{"compound": "orthorhombic Hf2TiZr6Ag3", "space_group": "Cmmm, orthorhombic", "method": "r2SCAN", "unit-cell volume (Z = 2) [Å³]": 503.0}
{"compound": "hexagonal PbCdTe2", "space_group": "P-6m2, hexagonal", "method": "r2SCAN+rVV10", "volume of the unit cell (8 atoms) [Å³]": 330.9, "volume per atom [Å³]": 41.37}
{"compound": "monoclinic ordered SnS0.5Te0.5", "space_group": "Cm, monoclinic", "method": "PBEsol", "cell volume V (8 atoms) [Å³]": 217.1}
{"compound": "rhombohedral Ba2Sr2IrS6", "space_group": "R32, rhombohedral", "method": "MACE-MPA-0 (machine-learned potential)", "unit cell volume (hexagonal axes, Z = 6) [Å³]": 1752, "volume per atom [Å³]": 26.54}